DFT results

| formula | symmetry | case | method | a-axis phonon thermal conductivity κph [W/(m K)] | κph ∥ b [W/(m K)] | κL along c [W/(m K)] |
|---|---|---|---|---|---|---|
| BaSeS3 | Pnma | calculated at 600 K | r2SCAN+rVV10 | 0.57 | 0.73 | 0.70 |
| IrCuSiS4 | Imma | calculated at 300 K | DFT (r2SCAN) | 16 | 19 | 17 |